We ran vdW-DF3-opt1 on Ge2 W1 Zr2 [P4/mbm] and found that its unit cell volume (Z = 2) is 174.5 Å³ and its volume per atom is 17.45 Å³. We ran r2SCAN meta-GGA on NbZrTa2N4 [Pmm2] and found that its unit cell volume is 87.48 Å³ and its number of atoms in the cell is 8. When Nb2Mn3Si [P63/mmc] is calculated with r2SCAN meta-GGA, the unit cell volume is 164.0 Å³, the number of formula units Z is 2 and the volume per atom is 13.67 Å³. We ran r²SCAN+rVV10 on Au6 Pd1 [P4/mmm] and found that its unit cell volume (Z = 1) is 126.9 Å³. When β-quartz-type AlPO₄ is calculated with WC, the unit cell volume is 262.7 Å³ and the number of formula units Z is 3. We ran DFT (PBE) on La2MoFeSi2 [P-4m2] and found that its unit cell volume (Z = 1) is 127.8 Å³. When O6 S2 Se1 Yb6 [P3̄1m] is calculated with DFT (PBEsol), the unit cell volume is 229.8 Å³ and the number of formula units Z is 1. When Bi1 S1 Sb1 Se1 Te1 [Pm] is calculated with HSE06+D3, the unit cell volume is 292.6 Å³ and the number of formula units Z is 2. When BaPd2Sb [R-3m] is calculated with PET-OMAD-S (machine-learned potential), the unit cell volume (hexagonal axes, 12 atoms) is 299.5 Å³ and the volume per atom is 24.96 Å³. When Co3 Pt1 Si4 [R3] is calculated with GFN1-xTB (tight binding), the unit cell volume (hexagonal axes) is 301.7 Å³ and the number of formula units Z is 3. We ran PET-OMAD-S+D3(BJ) (machine-learned potential) on Ge1 S1 Se1 [Pc] and found that its unit cell volume is 273.7 Å³ and its number of formula units Z is 4. When RbHg2ZnF8 [P-1] is calculated with r2SCAN meta-GGA, the unit cell volume (12 atoms) is 194.8 Å³. When I2 Nb1 Se2 [C2/m] is calculated with PET-OMAD-S+D3(BJ) (machine-learned potential) (remark: doubtful: it relaxed to a cell whose proportions differ from the given one's by over 8%), the unit cell volume is 526.4 Å³, the number of formula units Z is 4 and the volume per atom is 26.32 Å³. We ran vdW-DF2 on orpiment (As2S3) [P21/c] and found that its unit cell volume (20 atoms) is 553.8 Å³. We ran optB86b-vdW on Au1 Ca1 Li1 [Cm] and found that its unit cell volume is 260.0 Å³ and its number of atoms in the cell is 12. We ran r²SCAN+rVV10 on BaThAs2 [R-3m] and found that its unit cell volume (hexagonal axes) is 379.7 Å³ and its number of atoms in the cell is 12. We ran DFT (PBE) on α-cristobalite-like CO₂ [P4₁2₁2] and found that its unit cell volume is 93.41 Å³ and its number of atoms in the cell is 12. We ran r2SCAN meta-GGA on MnO2 [Fddd] and found that its unit cell volume (Z = 24) is 745.9 Å³ and its volume per atom is 10.36 Å³. When Ba1 O6 Te2 [Cmcm] is calculated with DFT (PBE), the unit cell volume (36 atoms) is 554.0 Å³. When Ca7 Cd1 Ge16 O40 [Cm] is calculated with r²SCANh, the unit cell volume (128 atoms) is 1375 Å³ and the volume per atom is 10.74 Å³. We ran r2SCAN meta-GGA on Mg3Ru2In5 [Pmm2] and found that its unit cell volume is 215.2 Å³ and its number of formula units Z is 1. We ran r2SCAN meta-GGA on C1 N6 O20 Pr10 Si6 [P1] and found that its unit cell volume (Z = 1) is 591.7 Å³. We ran SevenNet-l3i5 (machine-learned potential) on Gd1 Rh1 Si1 [Pnma] and found that its unit cell volume (12 atoms) is 222.8 Å³. We ran DFT (PBEsol) on Be1 Se1 Te1 Zn1 [I4̄m2] and found that its unit cell volume is 711.5 Å³, its number of atoms in the cell is 32 and its volume per atom is 22.23 Å³.